DFT (r2SCAN) gives CaY2Au2 (P4/mbm) a Fermi-level DOS projected onto Ca 3d orbitals (per eV per Ca atom) of 0.56, a Fermi-level DOS projected onto Y 4d orbitals (per eV per Y atom) of 1.40 and a Fermi-level DOS projected onto Au 5d orbitals (per eV per Au atom) of 0.059.

DFT (r2SCAN) gives NbNiIn (F-43m) (at 600 K) a 50% thermal conductivity accumulation frequency of 79 cm-1 and a 90% thermal conductivity accumulation frequency of 173 cm-1.

DFT (r2SCAN) predicts that rhombohedral Al12NiCo3Ta8 (R-3m) has an average volume per atom of 15 Å³ per atom.

DFT (r2SCAN) gives tetragonal CrCu2Cs2S4 (P42/mcm) a zz component of the S electric-field-gradient tensor in its principal axis system of -4.63 ×10²¹ V/m², an asymmetry parameter of the electric field gradient at S of 0.22, a S quadrupolar coupling magnitude of 7.76 MHz and a position of the highest-frequency peak in the sulfur NQR spectrum of 3.91 MHz.

r²SCAN+rVV10 with HSE06 band edges predicts that CaO (100)/trigonal SiO2 (01-11) has a VBO (CaO − SiO2) of 2.14 eV and a CBO (CaO − SiO2) of -0.412 eV.

DFT (r2SCAN) predicts that orthorhombic Ni5YSb3 (Cmcm) has a closest Ni–Sb contact distance of 2.50 Å, a shortest Ni–Ni distance of 2.51 Å and a closest Y–Ni contact distance of 3.06 Å.

DFT-PBEsol predicts that orthorhombic ZnCa2O3 (Cmc21) has a lowest optical-branch frequency at the BZ center (negative for an imaginary mode) of 122.7 cm-1, an average high-frequency dielectric constant of 3.708, a lattice thermal conductivity at 300 K, averaged over x, y and z of 10.58 W/m-K, an average κL at 300 K (isotopically pure) of 10.76 W/m-K and a direction-averaged n(0) of 1.926.

r²SCAN+rVV10 gives the (10-1) facet of monoclinic KC6HO4Cl2·2H2O (P21/c) (H-terminated, with O (out of CO), H (out of CHO2), KHO (out of KHOCl), Cl (out of KHOCl), H, CO, CHO2, CH2OCl, C, C2O, C2O, C, CH2OCl, CO2 (out of CHO2), C (out of CO) and KHOCl beneath) a displacement of surface hydrogen atoms away from the middle of the slab of -0.55 Å.

HSE06 + spin-orbit coupling predicts that trigonal ZnGeSe2 (P3m1) has a σaa/τ at zero doping and T = 900 K of 0.00087 ×10¹⁸ per Ω m s and an intrinsic electrical conductivity in the c direction divided by the relaxation time at 900 K of 0.00035 ×10¹⁸ per Ω m s.

DFT (LDA) predicts that orthorhombic GaNi2AgF8 (Cmmm) has a calculated gap between the highest occupied and lowest unoccupied levels of 0.000 eV.

DFT-PBEsol predicts that Ti2NbAu (P4/mmm) has a bulk modulus B of 154 GPa.

r²SCAN+D3(BJ) gives monoclinic C34H28N4 (C2/m) a calculated lowest direct bandgap of 1.030 eV.